Simulation summary

In4Al2Sb3As3 (P-4m2), +2.4% biaxial strain in the (001) plane, other dimensions held
functional: r²SCAN
remark: doubtful
extinction coefficient at 589 nm: 1.124

tetragonal Mo2N, +2.4% uniaxial strain along [110]
functional: GGA-PBEsol
remark: doubtful: two programs disagree under PBEsol
extinction coefficient at 589 nm: 3.698
extinction coefficient at 193 nm: 2.533

Rh5GaAs (P4/mmm)
functional: GGA-PBEsol
remark: doubtful: two programs disagree under PBEsol
extinction coefficient at 589 nm: 4.050
refractive index n (λ = 193 nm): 1.386